Computed values

Formula & Space group & System & Theory & Remark & Result \\
\hline
YPt4CuAl2 & R-3m & - & r2SCAN & - & absorption of a small sphere in water (400 to 700 nm) 20 μm²/μm³; absorption of a small sphere in water (700 to 1350 nm) 4.0 μm²/μm³ \\
triclinic Mn3(P2O7)2 & P1 & - & r2SCAN+U & - & elastic constant (C45) 0.4 GPa; elastic constant (C46) 19.4 GPa; elastic constant (C56) -0.2 GPa \\
tetragonal Ni2CuGa & P4/mmm & in the unit cell of Pt2CuGa & PBEsol & - & lowest optical phonon at the zone centre (negative if imaginary) 92.64 cm⁻¹ \\
rhombohedral NaAg2InCl6 & R3 & under biaxial strain of -1.5% in the (0001) plane & r2SCAN & - & energy relative to the unstrained cell 1.657 meV/atom; mean in-plane stress, positive in tension -0.720 GPa \\
La2In5Bi5 & C2/m & - & r2SCAN+rVV10 & - & nearest neighbours (In–In) 2.93 Å; nearest neighbours (In–Bi) 3.07 Å; nearest neighbours (La–In) 3.33 Å; nearest neighbours (La–Bi) 3.38 Å \\
cubic Cs2TcBr6 & Fm-3m & - & r2SCAN+rVV10 & - & calculated least direct gap 1.91 eV \\
cubic KRbNaInF6 & F-43m & - & PBEsol & - & lowest optical phonon at the zone centre (negative if imaginary) -65.54 cm⁻¹ \\
hexagonal ScInAl (11-20) & P-6m2 & 9.3 Å slab & N12-SX & doubtful & density of states within about 0.2 eV of the Fermi level 0.378 states/eV per atom \\